Calculated properties

We ran DFT-HSE06 on shandite-type Ni₃In₂Se₂ (external pressure of 16 GPa) and found that its lowest zone-centre optic mode frequency (negative when imaginary) is 95.62 1/cm. When Au₃Ge (No. 221) is calculated with DFT (LDA), the lowest zone-centre optic mode frequency (negative when imaginary) is 63.97 1/cm.